[PET-OMat-S (machine-learned potential)] In3Ga5P7Sb (Pm): conventional cell volume = 382.8 Å³, number of formula units Z = 1
[DFT-LDA] AuSn₂ (Fm-3m): unit cell volume = 290.0 Å³, number of atoms in the cell = 12